DFT results

- Sb3GaAlN5 in R3m: WC density of states within about 0.2 eV of the Fermi energy 0.256 states/eV per atom
- VSi in P213: DFT-PBEsol density of states within about 0.2 eV of the Fermi energy 0.496 states/eV per atom
- Ta2Nb in I4/mmm, (100) facet, 8.2 Å thin film: hybrid DFT (HSE06) density of states within about 0.2 eV of the Fermi energy 0.628 states/eV per atom
- LaPdZnSi2 in I-4m2: DFT-PBEsol density of states within about 0.2 eV of the Fermi energy 0.248 states/eV per atom, modulus of rigidity (Hill average) 69.65 GPa, VRH Young's modulus 174.8 GPa, elastic modulus C11 197.9 GPa, elastic modulus C12 63.53 GPa, elastic modulus C13 87.15 GPa
- FeCo2Ga in Fm-3m, uniaxial strain ε = -0.75% along [111]: SCAN+rVV10 density of states within about 0.2 eV of the Fermi energy 0.312 states/eV per atom, average v_F 5.712 10⁵ m/s, spin polarization around the Fermi energy 24.13 %, maximum atom-resolved spin moment 2.874 μB, strain energy per atom 0.800 meV/atom, uniaxial stress (tension positive) -2.972 GPa
- Te in Pm-3m, (001) surface, 16.2 Å film: DFT-PBEsol density of states within about 0.2 eV of the Fermi energy 0.627 states/eV per atom
- MnCoZn2 in I4/mmm, at a pressure of 9 GPa: hybrid DFT (HSE06) density of states within about 0.2 eV of the Fermi energy 0.224 states/eV per atom, spin polarization around the Fermi energy 13.25 %, maximum atom-resolved spin moment 3.851 μB
- MoRhPt in I4mm: rSCAN density of states within about 0.2 eV of the Fermi energy 0.789 states/eV per atom, average v_F 5.006 10⁵ m/s
- Y2HfP3 in I4/mmm: revTPSS density of states within about 0.2 eV of the Fermi energy 0.238 states/eV per atom
- CrPt5 in P4/mmm: DFT (r2SCAN) density of states within about 0.2 eV of the Fermi energy 1.173 states/eV per atom, spin polarization around the Fermi energy 39.76 %, maximum atom-resolved spin moment 3.007 μB
- C15 TaV2 in Fd-3m: SCAN density of states within about 0.2 eV of the Fermi energy 1.511 states/eV per atom
- TaNi2B4 in Immm, at a pressure of 3 GPa: hybrid DFT (HSE06) density of states within about 0.2 eV of the Fermi energy 0.251 states/eV per atom
- MoMnIrGe in F-43m: DFT (LDA) density of states within about 0.2 eV of the Fermi energy 0.379 states/eV per atom, average v_F 3.201 10⁵ m/s, spin polarization around the Fermi energy 34.57 %, maximum atom-resolved spin moment 2.569 μB
- BaCuGe3 in I4mm, on the lattice of BaAuGe3: DFT (r2SCAN) density of states within about 0.2 eV of the Fermi energy 0.257 states/eV per atom
- ScHfN2 in P4/mmm: DFT (r2SCAN) density of states within about 0.2 eV of the Fermi energy 0.205 states/eV per atom, average v_F 9.356 10⁵ m/s
- CaYC4 in Cmmm, uniaxial strain ε = +3% along [001]: hybrid DFT (HSE06) density of states within about 0.2 eV of the Fermi energy 0.133 states/eV per atom, strain energy per atom 5.345 meV/atom, uniaxial stress (tension positive) 3.854 GPa
- TaTiZnGa in I-4m2: MS1 density of states within about 0.2 eV of the Fermi energy 0.551 states/eV per atom, average v_F 4.478 10⁵ m/s
- V2Ir3Zn in P4/mmm: vdW-DF2 density of states within about 0.2 eV of the Fermi energy 1.071 states/eV per atom
- Ca2HfVN4 in P2/m: DFT (r2SCAN) (remark: doubtful: a missing or small moment may come from starting with too little spin, or none) density of states within about 0.2 eV of the Fermi energy 0.397 states/eV per atom
- white tin (Sn), -0.8% isotropic strain within the (100) plane: DFT-PBEsol density of states within about 0.2 eV of the Fermi energy 0.464 states/eV per atom, average v_F 12.92 10⁵ m/s, strain energy per atom 0.698 meV/atom, mean in-plane normal stress in the tension-positive convention -0.591 GPa
- HfIrCuAl in F-43m, (110) facet, 8.8 Å thin film: DFT (r2SCAN) density of states within about 0.2 eV of the Fermi energy 0.540 states/eV per atom
- CdIr2Ge2 in I4/mmm: DFT-PBEsol density of states within about 0.2 eV of the Fermi energy 0.284 states/eV per atom, elastic modulus C11 186.3 GPa, elastic modulus C12 169.2 GPa, elastic modulus C13 113.5 GPa, elastic modulus C33 239.8 GPa, elastic modulus C44 -1.65 GPa
- Co4Al2Si3Ge in Cm, at a pressure of 5 GPa: optPBE-vdW density of states within about 0.2 eV of the Fermi energy 0.307 states/eV per atom
- Pt3AgCd2 in P4/mmm: GAM density of states within about 0.2 eV of the Fermi energy 0.341 states/eV per atom
- CeSn in Pm-3m: hybrid DFT (HSE06) density of states within about 0.2 eV of the Fermi energy 1.168 states/eV per atom, spin polarization around the Fermi energy 27.61 %, maximum atom-resolved spin moment 1.083 μB
- CaAlLaGa in F-43m, at the lattice parameters of CaMgLaGa: OFR2 density of states within about 0.2 eV of the Fermi energy 0.715 states/eV per atom, average v_F 4.818 10⁵ m/s
- ZrGeSb in P4/nmm, uniaxial strain ε = -1% along [001]: r²SCAN+SOC density of states within about 0.2 eV of the Fermi energy 0.329 states/eV per atom, strain energy per atom 1.285 meV/atom, uniaxial stress (tension positive) -1.944 GPa
- Nb2TaMo6 in C2/m, -4.5% uniaxial strain along [100], other dimensions held: DFT (r2SCAN) density of states within about 0.2 eV of the Fermi energy 0.473 states/eV per atom, strain energy per atom 44.03 meV/atom, uniaxial stress (tension positive) -19.89 GPa
- Sc3NiZn2 in P-3m1, at a pressure of 6 GPa: DFT (r2SCAN) density of states within about 0.2 eV of the Fermi energy 0.619 states/eV per atom
- Cr2Co in Fd-3m, at the lattice parameters of Cr2Ru: DFT (LDA) density of states within about 0.2 eV of the Fermi energy 1.218 states/eV per atom, spin polarization around the Fermi energy -0.21 %, maximum atom-resolved spin moment 0.195 μB
- Ba2Zn2SiPb in P-6m2, +2.25% [1-100]/[11-20] shear strain: r²SCAN+rVV10 density of states within about 0.2 eV of the Fermi energy 0.277 states/eV per atom, strain energy per atom 1.600 meV/atom, shear stress 0.719 GPa
- YZrGe in P4/nmm: optB88-vdW density of states within about 0.2 eV of the Fermi energy 0.858 states/eV per atom